AgInSe$_2$ in Pna2$_1$, #33, positive charge carriers (holes) | HSE06+SOC | Seebeck coefficient at room temperature and a carrier concentration of 1e+18 cm⁻³: 457 μV K⁻¹ | Seebeck coefficient at room temperature and a carrier concentration of 1e+19 cm⁻³: 269 μV K⁻¹ | Seebeck coefficient at room temperature and a carrier concentration of 1e+20 cm⁻³: 126 μV K⁻¹ | Seebeck coefficient at room temperature and a carrier concentration of 1e+21 cm⁻³: 42 μV K⁻¹
Rb$_2$U$_3$Po$_6$ in C2/m, #12 | r²SCAN+rVV10 | spin polarisation of the current: 100 %
Mn$_4$Pd$_{15}$Bi in P4/mmm, #123 | DFT-r2SCAN | N(E$_F$) including spin-orbit coupling: 0.63 per eV per atom
CsAgSeBr$_6$ in P312, #149 | r²SCAN+rVV10 | electron band mass: 6.70 mₑ
columbite-type MgV$_2$O$_6$ in Pbcn, #60, Li substituting for Mg | r²SCAN with HSE06 band edges | number of singly occupied orbitals in the 0 charge state: 1 | number of singly occupied orbitals in the -1 charge state: 0.00
CO$_2$-I | r²SCAN+rVV10 | magnetization M: 0.00 μ_B/atom
CaLa$_2$Te$_4$ in I$\bar{4}$2d, #122 | an optimally tuned hybrid (PBE-based) | tuned short-range exact-exchange mixing parameter: 29.9 % | mean-square spread of the Wannier orbital chosen for optimal tuning: 3.50 Å²
BaNbF7 in P21/m, No. 11 | DFT-HSE06 | calculated lowest direct bandgap: 7.02 eV
β-B2O3 in Cmc21 | DFT-HSE06 | calculated lowest direct bandgap: 10.89 eV | mass per unit volume: 3.11 g/cm3; vs experiment: density = 3.11 g/cm³ (B2O3-II)
MnTcO3 in R3c | DFT-r2SCAN | weak magnetic polarization (μ0M): 1.9 mT
LiSrCuO$_2$ in Cm, #8 | DFT-r2SCAN | magnetization M: 0.00 μ_B/atom
Cd2CoAs2O8 in P-1 | DFT-HSE06 | largest local magnetic moment (spin contribution): 2.716 μB
Ca$_2$NiRhGe$_2$ in P$\bar{4}$m2, #115 | DFT-r2SCAN | N(E$_F$): 0.57 per eV per atom
Cr2NbMoN4 in P3m1, C substituting for N (next to 3 Cr and 3 Nb), 1 in 16 | PBEsol+DMFT | largest local d moment surviving at long times in the paramagnet: 0.783 μB | highest instantaneous on-site magnetic moment of the d electrons: 2.062 μB
InTaOBr$_4$ in C2, #5, isolated sheet, 4 monolayers | rVV10 | mean nearest-neighbor separation: 2.511 Å | height difference Δz between the highest and lowest atoms: 22.47 Å | average interlayer distance d: 6.262 Å
Rb3(B12H12)I in R-3m | DFT-r2SCAN | ε$_s$: 6.9